| Compound | Theory | Remark | κ_min (Cahill-Pohl, 300 K) [W m-1 K-1] | Cahill-Pohl lower limit to the thermal conductivity at high T [W m-1 K-1] | Longitudinal acoustic velocity [km/s] | Transverse sound velocity vt [km/s] |
|---|---|---|---|---|---|---|
| amorphous Ta59Al28Bi13 oxide | r²SCAN+rVV10 | a learned potential made the glass | 0.76 | 0.81 | 4.00 | 2.24 |
| melt-quenched amorphous ITO (Sn:In = 71:29) | r²SCAN+rVV10 | a learned potential made the glass | 0.96 | 1.1 | 5.18 | 2.67 |